According to r2SCAN, Zr5CuBi3 in P63/mcm has a net moment per formula unit of 0.00 μB.

At the r2SCAN level, F5NaNp in C2/c shows a net moment per formula unit of 3.00 μB.

At the PBEsol+SOC level, Al2Co3Ti5 in P4/mmm (remark: another spin order may be lower) shows a net moment per formula unit of 0.95 μB.

At the HSE03 level, Cl4CoCu2 in I-42m (remark: other calculations of this phase find no net moment) shows a net moment per formula unit of 3.00 μB.